Simulation summary

[HSE06] CaMg2N2 (space group P-3m1), interstitial N: (0/+) charge transition level above the VBM = 1.45 eV, (0/+) charge transition level below the CBM = 1.81 eV, (−/0) charge transition level above the VBM = 1.87 eV, (−/0) charge transition level below the CBM = 1.39 eV, (3−/−) charge transition level above the VBM = 3.22 eV, (3−/−) charge transition level below the CBM = 0.04 eV
[DD-RSH-CAM] SrZr(PO4)2 (space group P-1, triclinic), hydrogen in an interstitial position (H_i): (−/+) charge transition level above the VBM = 5.96 eV, (−/+) charge transition level below the CBM = 2.46 eV
[r2SCAN+rVV10 with HSE06 band edges] InGa2Te3 (indium gallium telluride) (space group C2/m, monoclinic), fluorine at the tellurium position (F_Te), Wyckoff position 4i (0.47, 0, 0.68) (remark: further charges may be stable): (−/+) charge transition level above the VBM = 0.57 eV, (−/+) charge transition level below the CBM = 1.04 eV
[r2SCAN with HSE06 band edges] Mg2Ge3O8 (space group C2/m), O vacancy, site 8j at 0.11 0.23 0.87 (remark: further charges may be stable): (0/2+) charge transition level above the VBM = 3.25 eV, (0/2+) charge transition level below the CBM = 2.06 eV, (−/0) charge transition level above the VBM = 5.30 eV, (−/0) charge transition level below the CBM = 0.02 eV
[HSE06] Ca2AgBiS4 (calcium silver bismuth sulfide) (space group Fmm2, orthorhombic), calcium-on-silver antisite defect (Ca_Ag): (0/+) charge transition level above the VBM = 1.31 eV, (0/+) charge transition level below the CBM = 0.00 eV
[HSE06] delafossite copper scandium oxide (space group R-3m, rhombohedral), fluorine at the oxygen position (F_O) (remark: further charges may be stable): (−/+) charge transition level above the VBM = 2.84 eV, (−/+) charge transition level below the CBM = 0.76 eV
[HSE06] Y(SeO3)F (space group P2_1/m, monoclinic), fluorine self-interstitial (F_i): (−/+) charge transition level above the VBM = 1.16 eV, (−/+) charge transition level below the CBM = 4.34 eV
[DD-RSH-CAM] barite (barium sulphate), oxygen self-interstitial (O_i): (2−/−) charge transition level above the VBM = 6.55 eV, (2−/−) charge transition level below the CBM = 4.11 eV
[r2SCAN+rVV10 with HSE06 band edges] CaAl2Si2-type BaCd2As2, cadmium-on-arsenic antisite defect (Cd_As) (remark: further charges may be stable): (2+/3+) charge transition level above the VBM = 0.01 eV, (2+/3+) charge transition level below the CBM = 0.97 eV, (+/2+) charge transition level above the VBM = 0.26 eV, (+/2+) charge transition level below the CBM = 0.73 eV, (0/+) charge transition level above the VBM = 0.49 eV, (0/+) charge transition level below the CBM = 0.49 eV
[HSE06] Li2TaNbO6 (lithium tantalum niobium oxide) (space group R3, rhombohedral), tungsten at the tantalum position (W_Ta): (0/+) charge transition level above the VBM = 4.10 eV, (0/+) charge transition level below the CBM = 1.05 eV
[r2SCAN+rVV10 with HSE06 band edges] MgCd4S5 (space group I-4), Li on Mg's site: (0/+) charge transition level above the VBM = 0.38 eV, (0/+) charge transition level below the CBM = 2.21 eV, (−/0) charge transition level above the VBM = 0.45 eV, (−/0) charge transition level below the CBM = 2.13 eV
[r2SCAN with HSE06 band edges] Ga7AlAs8 (space group F-43m), As on Al's site (remark: further charges may be stable): (+/2+) charge transition level above the VBM = 0.37 eV, (+/2+) charge transition level below the CBM = 1.09 eV, (0/+) charge transition level above the VBM = 0.83 eV, (0/+) charge transition level below the CBM = 0.63 eV
[r2SCAN with HSE06 band edges] calcium indium oxide (space group Fd-3m, cubic), hydrogen in an interstitial position (H_i): (0/+) charge transition level above the VBM = 3.51 eV, (0/+) charge transition level below the CBM = 0.05 eV
[DD-RSH-CAM] AgCdInSe3 (silver cadmium indium selenide) (space group Cm, monoclinic), cobalt at the indium position (Co_In): (−/0) charge transition level above the VBM = 0.05 eV, (−/0) charge transition level below the CBM = 1.05 eV
[r2SCAN with HSE06 band edges] Bi14O16(SeO4)5 (space group C2, monoclinic), fluorine at the oxygen position (F_O), Wyckoff site 4c, atomic coordinates 0.23, 0.22, 0.31: (−/+) charge transition level above the VBM = 1.83 eV, (−/+) charge transition level below the CBM = 2.03 eV
[HSE06] AuPS4 (space group P-1, triclinic), sulfur vacancy (V_S), Wyckoff position 2i (0.19, 0.77, 0.48) (remark: From another starting structure this defect rearranged the whole cell, so a lower form exists, its energies are upper limits, and its levels may be wrong): (−/0) charge transition level above the VBM = 1.80 eV, (−/0) charge transition level below the CBM = 0.06 eV
[HSE06] M-holmium orthotantalate, tantalum self-interstitial (Ta_i) (remark: further charges may be stable; 4f levels left out): (3+/5+) charge transition level above the VBM = 3.03 eV, (3+/5+) charge transition level below the CBM = 2.69 eV, (+/3+) charge transition level above the VBM = 3.65 eV, (+/3+) charge transition level below the CBM = 2.07 eV, (0/+) charge transition level above the VBM = 4.40 eV, (0/+) charge transition level below the CBM = 1.32 eV
[HSE06] strontium hexafluorozirconate (space group Cmme, orthorhombic), chromium at the zirconium position (Cr_Zr): (+/2+) charge transition level above the VBM = 0.09 eV, (+/2+) charge transition level below the CBM = 8.63 eV, (0/+) charge transition level above the VBM = 1.39 eV, (0/+) charge transition level below the CBM = 7.32 eV, (−/0) charge transition level above the VBM = 3.27 eV, (−/0) charge transition level below the CBM = 5.45 eV
[HSE06] Pb2Ti3O8 (space group C2/m), interstitial O: (2−/0) charge transition level above the VBM = 1.02 eV, (2−/0) charge transition level below the CBM = 1.80 eV
[r2SCAN with HSE06 band edges] inverse spinel dizinc stannate (space group Imma, orthorhombic), aluminum at the tin position (Al_Sn) (remark: further charges may be stable): (−/0) charge transition level above the VBM = 0.83 eV, (−/0) charge transition level below the CBM = 1.99 eV
[r2SCAN with HSE06 band edges] alpha-quartz germanium(IV) oxide, oxygen vacancy (V_O) (remark: further charges may be stable): (0/2+) charge transition level above the VBM = 2.47 eV, (0/2+) charge transition level below the CBM = 3.00 eV
[r2SCAN+rVV10 with HSE06 band edges] ordered GaSb0.75As0.25 (space group P-43m, cubic), magnesium at the gallium position (Mg_Ga): (−/0) charge transition level above the VBM = 0.02 eV, (−/0) charge transition level below the CBM = 0.45 eV
[HSE06] lithium tetrafluoroaurate (space group C2/c, monoclinic), fluorine vacancy (V_F), 8f lattice site located at 0.13, 0.34, 0.18: (0/+) charge transition level above the VBM = 1.83 eV, (0/+) charge transition level below the CBM = 2.51 eV, (−/0) charge transition level above the VBM = 4.20 eV
[DD-RSH-CAM] YPS (space group Pnma, orthorhombic), sulfur vacancy (V_S), Wyckoff site 4c, atomic coordinates 0.49, 0.25, 0.69 (remark: further charges may be stable): (+/2+) charge transition level above the VBM = 0.74 eV, (+/2+) charge transition level below the CBM = 0.13 eV